When LiO [P42/mnm] is calculated with WC, the cell volume (8 atoms) is 77.79 Å³.

When cupric oxide [No. 131] is calculated with r²SCAN+rVV10, the cell volume is 42.46 Å³, the number of formula units Z is 2 and the volume per atom is 10.62 Å³.

We ran PBEsol on Pd2AgSn [No. 225] and found that its cell volume is 261.2 Å³ and its number of atoms in the cell is 16.

When mu-phase W6Co7 is calculated with r2SCAN, the cell volume (hexagonal axes) is 499.2 Å³ and the number of atoms in the cell is 39.

We ran HSE06 on LaPtNiZn [R3m] and found that its cell volume (hexagonal axes, Z = 3) is 235.3 Å³ and its volume per atom is 19.61 Å³.

We ran r²SCAN+D4 on LiB24N24 [No. 162] and found that its cell volume (Z = 1) is 426.8 Å³.

When Sn2TiO4 [No. 164] is calculated with LDA, the cell volume (Z = 2) is 225.8 Å³.

We ran r²SCAN+D4 on CsRbBr2F2 [No. 107] and found that its cell volume (12 atoms) is 343.1 Å³ and its volume per atom is 28.59 Å³.

We ran r2SCAN on Sr2F5 [No. 72] and found that its cell volume (28 atoms) is 391.7 Å³.

When Na2MgSnSe4 [I-4] is calculated with AM05, the cell volume is 479.2 Å³ and the number of atoms in the cell is 16.

When SrTl [Pm-3m] is calculated with r2SCAN, the cell volume (Z = 1) is 67.16 Å³ and the volume per atom is 33.58 Å³.

We ran PET-MAD-S 1.6+D3(BJ) (machine-learned potential) on B3Al5Sb7As [No. 160] and found that its cell volume (hexagonal axes) is 1148 Å³ and its number of atoms in the cell is 48.

We ran LDA on Y2STeH2 [P-3m1] and found that its cell volume is 97.42 Å³, its number of formula units Z is 1 and its volume per atom is 16.24 Å³.

We ran MACE-MPA-0 (machine-learned potential) on Ti2Ta2Mo [No. 2] and found that its cell volume is 86.17 Å³, its number of formula units Z is 1 and its volume per atom is 17.23 Å³.

When UPdSn [No. 194] is calculated with PBEsol, the cell volume is 118.6 Å³ and the number of atoms in the cell is 6.

We ran r²SCAN+rVV10 on rock-salt TlCl [Fm-3m] and found that its cell volume is 258.0 Å³ and its number of formula units Z is 4.

When Zr4CrC2N3 [No. 139] is calculated with SevenNet-0 (machine-learned potential), the cell volume (Z = 2) is 240.7 Å³ and the volume per atom is 12.04 Å³.

We ran r2SCAN on HfCu2Zn5 [Immm] and found that its cell volume (16 atoms) is 229.4 Å³.

We ran HSE06 on Ba3SrCu4O6 [No. 1] and found that its cell volume is 289.0 Å³ and its number of formula units Z is 1.

We ran MACE-MPA-0 (machine-learned potential) on HgMg2S3 [Cm] and found that its cell volume is 293.6 Å³, its number of formula units Z is 2 and its volume per atom is 24.47 Å³.

We ran AM05 on ScHf2N3 [No. 71] and found that its cell volume (12 atoms) is 134.5 Å³.

We ran PBEsol on TlCdRhI6 [No. 149] and found that its cell volume (Z = 1) is 335.7 Å³.

When cubic perovskite strontium ferrate(IV) is calculated with MACE-MPA-0 (machine-learned potential), the cell volume (5 atoms) is 60.29 Å³ and the volume per atom is 12.06 Å³.

We ran AM05 on barium thioaluminate [No. 125] and found that its cell volume (Z = 2) is 354.3 Å³ and its volume per atom is 25.31 Å³.